formula & space group & functional & remark & B/G & longitudinal sound velocity v$_L$ [km s⁻¹] & transverse sound velocity [km s⁻¹] & average speed of sound [km s⁻¹] & θ$_D$ [K] & κ$_{min}$ [W m-1 K-1] \\
\hline
Cu5Sn2Te7 & C2 & r²SCAN+rVV10 & metallic, and in good metals electrons carry most of the heat & 2.71 & 3.69 & 1.84 & 2.06 & 203 & 0.45 \\
CaFeV(P2O7)2 & P1 & r²SCAN+U & - & 1.60 & 6.00 & 3.50 & 3.89 & 492 & 1.3 \\